First-principles data

Q: What does r2SCAN+rVV10 give for FrTh2As3 [P-3m1]?
A: The net magnetic moment is 0.0 μB per atom.

Q: What does r2SCAN with HSE06 band edges give for the point defect W(V) in β-silver metavanadate [Cm, No. 8] (at (0.42, 0, 0.64), Wyckoff 2a) (remark: further charges may be stable)?
A: The zero phonon line (hole capture at charge 0) is 2.34 eV, the relaxation energy (hole capture at charge 0) is 0.54 eV, the mean phonon energy (hole capture at charge 0) is 72 meV, the lower bound on the Huang Rhys factor (hole capture at charge 0) is 7.5, the classical barrier to nonradiative capture (hole capture at charge 0) is 1.50 eV and the emission peak if radiative (hole capture at charge 0) is 1.80 eV.

Q: What does r2SCAN+rVV10 with HSE06 band edges give for interstitial H in luzonite-type In3GaAs4 [P-43m] (in the growth that favours it most)?
A: The formation energy with Fermi level at valence band top (charge +1) is 1.26 eV, the formation energy with Fermi level at valence band top (charge 0) is 1.84 eV and the formation energy with Fermi level at valence band top (charge -1) is 2.80 eV.

Task: estimate the DFT (LDA) result for Mo2Co3Al [Cmmm, No. 65].
Answer: density of states within about 0.2 eV of the Fermi level 0.810 states/eV per atom

Task: estimate the r2SCAN+rVV10 result for Imma Zn2SnO4(001) [spinel (100)] on Fd-3m Si(100).
Answer: shortest distance across 1.70 Å and interface dipole -1.09 eV

Task: estimate the r2SCAN with HSE06 band edges result for the point defect Hf(Ca) in Ca2Al2Hf2O9 [Pbcn, No. 60].
Answer: transition level above valence band (+2/+1) 5.33 eV, transition level below conduction band (+2/+1) 1.51 eV, transition level above valence band (+1/0) 5.62 eV, transition level below conduction band (+1/0) 1.22 eV, transition level above valence band (0/-1) 5.72 eV and transition level below conduction band (0/-1) 1.12 eV

Q: What does DFT (r2SCAN) give for Mg3Ga2 [R-3c, No. 167]?
A: The field gradient Vzz (Mg) is 1.24 ×10²¹ V/m², the field gradient's asymmetry (Mg) is 0.16, the quadrupole coupling size (Mg) is 5.97 MHz, the highest NQR line (Mg) is 1.78 MHz, the field gradient Vzz (Ga) is 5.37 ×10²¹ V/m² and the field gradient's asymmetry (Ga) is 0.00.

Q: What does DFT (r2SCAN) give for La2AuO4 [I4/mmm, No. 139] (remark: has imaginary modes; without LO-TO splitting)?
A: The highest zone-center phonon frequency is 585 cm⁻¹.

Task: estimate the HSEsol result for the neutral point defect V(S) in LuSBr [Pmmn, No. 59] (24 atoms per supercell).
Answer: calculated widest gap near the Fermi level 2.507 eV and calculated gap between filled and empty levels 1.195 eV

Task: estimate the DFT (r2SCAN) result for Li2GaAlSi2O8·2H2O [P21].
Answer: electron mass (along b) 0.52 m_e, electron mass (along [10−1]) 0.54 m_e and electron mass (at 16° from [101]) 0.55 m_e

Q: What does PBEsol+SOC give for UOS (uranium oxysulfide) [P4/nmm, No. 129]?
A: The net magnetic moment is 0.5 μB per atom.

Q: What does r2SCAN+rVV10 give for Fe2Se [Cmcm, No. 63]?
A: The calculated band gap is 0.0 eV.

Task: estimate the r2SCAN+U result for Na3UI2Br6 [C2/m, No. 12].
Answer: site moments (U) 1.33 μB

Task: estimate the hybrid DFT (HSE06) result for BaMn(PO4)ClF [P21/c, No. 14].
Answer: sizes of the largest moments within atomic spheres (Mn) 3.32 μB

Task: estimate the DFT (PBE) result for Mn2Zr3SiSn3 [P63/mcm, No. 193].
Answer: formation energy -0.4 eV per atom

Q: What does DFT (r2SCAN) give for CoPt2 [I4/mmm, No. 139] (remark: metallic, and in good metals electrons carry most of the heat)?
A: The electronic thermal conductivity by Wiedemann Franz at 300 K (PBEsol) is 180 W/(m K), the bulk over shear modulus is 2.42, the longitudinal sound speed is 4.58 km/s, the transverse sound speed is 2.36 km/s, the mean sound speed is 2.64 km/s, the Debye temperature is 326 K and the minimum lattice thermal conductivity is 0.89 W/(m K).

Task: estimate the DFT (r2SCAN) result for Ga8PGeAs5Sb [P1, No. 1] (dopants on mutually distant sites) (remark: doubtful: the reference from which the result counts may be unsound).
Answer: interaction energy of the pair (negative for attraction) -0.197 eV

Task: estimate the hybrid DFT (HSE06) result for the Be(Si)-B(C) associate in 4H-silicon carbide [P63mc, No. 186] (remark: B_C–Be_Si can rearrange into a lower defect).
Answer: metastable transition level above valence band (+1/0) 0.46 eV, metastable transition level below conduction band (+1/0) 2.68 eV, metastable transition level above valence band (0/-1) 0.35 eV and metastable transition level below conduction band (0/-1) 2.79 eV

Q: What does DFT (r2SCAN) give for Mn2Ge [P63/mmc, No. 194]?
A: The rms displacement along one axis at 298 K (Mn) is 0.093 Å and the rms displacement along one axis at 298 K (Ge) is 0.089 Å.

Q: What does r2SCAN shifted to the HSE06 gap give for Li7AuN2 [Cmmm]?
A: The calculated onset above band gap is 0.03 eV, the onset of direct absorption at 10 per μm is 1.35 eV, the direct absorption at 589 nm is 25 per μm and the efficiency of an ideal solar cell 0.5 μm thick by direct absorption is 5.7 %.

Q: What does r2SCAN + spin-orbit coupling give for p-type conduction in Bi2Se2S [R-3m, No. 166] (remark: The undoped crystal's own electrons and holes change the coefficient by 10 μV/K or more up to 10¹⁸ per cm³ at 300 K, up to 10¹⁹ at 600 K and up to 10²⁰ at 900 K, and the second set's often at heavier doping and lower temperature too. Those values, of which some even have their sign reversed, hang on the gap, and on giving electrons and holes the same relaxation time. r2SCAN usually makes a gap too narrow. HSE06 gives these bands a gap of 0.13 eV)?
A: The Seebeck coefficient at 300 K (doping 1e+18 per cm³) is 121 μV/K, the Seebeck coefficient at 300 K (doping 1e+19 per cm³) is 148 μV/K, the Seebeck coefficient at 300 K (doping 1e+20 per cm³) is 114 μV/K and the Seebeck coefficient at 300 K (doping 1e+21 per cm³) is 47 μV/K.

Task: estimate the DFT (r2SCAN) result for Rb2KPbF8 [P2/m, No. 10].
Answer: electrons per atom (filled shells, Pb 6p) 0.7, band centre from the valence band top (filled shells, Pb 6p) -2.33 eV, electrons per atom (filled shells, F 2p) 5.6 and band centre from the valence band top (filled shells, F 2p) -0.93 eV

Q: What does DFT (r2SCAN) give for MnGeN2 (manganese germanium nitride) [Pna21, No. 33]?
A: The isochoric specific heat at 298 K is 0.462 J/(g K).

Q: What does r2SCAN+rVV10 give for Tl2YInBr6 [R3]?
A: The electrons per atom (filled shells, In 5p) is 0.8, the electrons per atom (filled shells, Br 4p) is 5.4 and the band centre from the valence band top (filled shells, Br 4p) is -2.31 eV.

Q: What does DFT (r2SCAN) give for MgMnRu2 [P4/mmm, No. 123]?
A: The interband ε2 (0.5 eV) is 38, the interband ε2 (0.75 eV) is 42, the interband ε2 (1 eV) is 42, the interband ε2 (1.25 eV) is 47, the interband ε2 (1.5 eV) is 37 and the interband ε2 (2 eV) is 32.

Q: What does DFT (r2SCAN) give for YC2 (yttrium dicarbide) [C2/m, No. 12]?
A: The highest mode slope is 1.6 cm-1/GPa, the highest mode Gruneisen parameter is 0.11, the least Gruneisen parameter of modes from 50 cm-1 is 0.0 and the bulk modulus is 119 GPa.

Q: What does DFT (r2SCAN) give for Mg12In6Al [R-3, No. 148]?
A: The plasma frequency is 4.49 eV, the rms Fermi velocity is 7.10 ×10⁵ m/s, the resistivity times mean free path is 18.7 ×10⁻¹⁶ Ω m², the lowest plasma frequency is 4.14 eV, the highest plasma frequency is 4.66 eV and the resistivity times mean free path along best axis is 17.7 ×10⁻¹⁶ Ω m².

Task: estimate the hybrid DFT (HSE06) result for CaLaCoNbO6 [Pc].
Answer: net magnetic moment 0.0 μB per atom

Q: What does DFT (r2SCAN) give for Cu2ZnIn2S5 [Cm, No. 8]?
A: The electron density of states mass is 0.12 m_e, the effective density of conduction states at 300 K is 1e+18 per cm³, the distance to the next conduction band is 1.66 eV, the hole mass is 0.73 m_e, the hole density of states mass is 1.9 m_e and the effective density of valence states at 300 K is 6.5e+19 per cm³.

Task: estimate the hybrid DFT (HSE06) result for anti-K2NiF4-type Ca4Bi2O.
Answer: calculated least direct gap 1.76 eV

Q: What does HSE06+BSE give for LiSr4Nb3O12 [Im-3m, No. 229]?
A: The binding energy of the lowest direct exciton is 0.968 eV, the energy of the lowest bright exciton is 3.441 eV and the refractive index at 589 nm with excitons is 2.211.

Q: What does DFT (r2SCAN) give for Mo2Cu3Ga8(110) surface [I-43d, No. 220] (Ga termination above Mo)?
A: The work function is 4.3 eV.